Computed values

[r2SCAN meta-GGA] VPbKO₅ (C2/c): valence-band hole effective mass at an angle of 13° to c = 2.2 m₀, hole effective mass at 13° from the a* axis = 5.3 m₀, b-axis hole mass m_h,b = 13 m₀
[r2SCAN meta-GGA] Zn₂S₂O₇ (P-1): hole eff. mass (10° from [1−10]) = 7.4 m₀, hole eff. mass (6° from [110]) = 14 m₀, hole effective mass at 12° from the c* axis = 21 m₀
[r2SCAN+rVV10] Mg₂Rb₂SeS₂ (C2/m): b-axis hole mass m_h,b = 0.48 m₀, effective hole mass along a direction 11° from the a axis = 19 m₀, hole effective mass at 11° from the c* axis = 31 m₀
[r2SCAN+rVV10] InTlSiS₄ (Pnma): hole effective mass along the a axis = 1.3 m₀, effective mass of holes in the c direction = 7.0 m₀, b-axis hole mass m_h,b = 8.2 m₀
[r2SCAN meta-GGA] Al₂Se₄O₁₁ (Pc): hole eff. mass (6° from [101]) = 4.7 m₀, b-axis hole mass m_h,b = 8.7 m₀, hole eff. mass (11° from [10−1]) = 12 m₀
[r2SCAN+U] NiKRb₂F₆ (I4/mmm): effective hole mass parallel to the ab plane = 2.6 m₀
[r2SCAN+rVV10] C₁₄H₁₇NO₃S (P2₁): hole effective mass along the a axis = 9.1 m₀, b-axis hole mass m_h,b = 20 m₀
[r2SCAN+rVV10] Ac3SbN2 (Cmcm): b-axis hole mass m_h,b = 0.37 m₀, effective mass of holes in the c direction = 0.61 m₀, hole effective mass along the a axis = 0.63 m₀
[r2SCAN+U] CrPbSbO₆ (P-31c): effective hole mass parallel to the ab plane = 4.8 m₀, effective mass of holes in the c direction = 7.6 m₀
[r2SCAN meta-GGA] Cd₂SO₆H₂ (C2/c): b-axis hole mass m_h,b = 1.4 m₀, effective hole mass along a direction 8° from the a axis = 1.8 m₀, hole effective mass at 8° from the c* axis = 2.7 m₀
[r2SCAN+U] VPbLi₂Cl₆ (R3): effective hole mass parallel to the ab plane = 23 m₀
[r2SCAN meta-GGA] Al₄C₂SeS (I-4): effective hole mass parallel to the ab plane = 0.74 m₀, effective mass of holes in the c direction = 0.99 m₀
[r2SCAN meta-GGA] CrBaSe₂F (P2₁/m): effective mass of holes in the c direction = 0.44 m₀, b-axis hole mass m_h,b = 0.69 m₀, effective mass of holes normal to the (100) plane = 9.7 m₀
[r2SCAN+rVV10] ordered Cs₀.₅Na₂.₅Sb (Immm): hole effective mass along the a axis = 0.38 m₀, b-axis hole mass m_h,b = 1.3 m₀, effective mass of holes in the c direction = 13 m₀
[r2SCAN meta-GGA] Ga₁₀Pb₃GeO₂₀ (C2/m): effective hole mass along a direction 9° from the a axis = 2.0 m₀, hole effective mass at 9° from the c* axis = 9.4 m₀, b-axis hole mass m_h,b = 18 m₀
[r2SCAN+rVV10] Ag₃KRb₂P₂ (R-3m): effective hole mass parallel to the ab plane = 1.2 m₀, effective mass of holes in the c direction = 1.7 m₀
[r2SCAN+rVV10] Au2HfTe3 (C2/m): b-axis hole mass m_h,b = 0.21 m₀, hole eff. mass (25° from [101]) = 0.75 m₀, hole eff. mass (25° from [10−1]) = 3.3 m₀
[r2SCAN+rVV10] Au₂PtF₆ (P2₁/c): b-axis hole mass m_h,b = 0.82 m₀, hole eff. mass (23° from [101]) = 8.2 m₀, hole eff. mass (3° from [10−1]) = 30 m₀
[r2SCAN+rVV10] NpBr3 (P63/m): effective mass of holes in the c direction = 22 m₀
[r2SCAN+U] VAl₂ZnO₆ (C2/c): effective mass of holes in the c direction = 2.1 m₀, b-axis hole mass m_h,b = 27 m₀, effective mass of holes normal to the (100) plane = 38 m₀
[r2SCAN+rVV10] Y2Te3 (P-1): hole eff. mass (4° from [1−10]) = 0.38 m₀, hole eff. mass (4° from [110]) = 0.39 m₀, effective hole mass along the ab-plane normal = 1.2 m₀
[r2SCAN+rVV10] LiN₃O₄·2H₂O (C2/c): valence-band hole effective mass at an angle of 4° to c = 7.6 m₀, b-axis hole mass m_h,b = 21 m₀, hole effective mass at 4° from the a* axis = 24 m₀
[r2SCAN+rVV10] C₂₀H₁₂N₂O₄Pb (P-1): hole eff. mass (12° from [1−10]) = 1.7 m₀, effective hole mass along a direction 13° from the a axis = 17 m₀, hole effective mass at 4° from the c* axis = 37 m₀
[r2SCAN+rVV10] K2SmP2S7 (C2): b-axis hole mass m_h,b = 0.83 m₀, hole effective mass along the a axis = 1.6 m₀, effective hole mass along the ab-plane normal = 16 m₀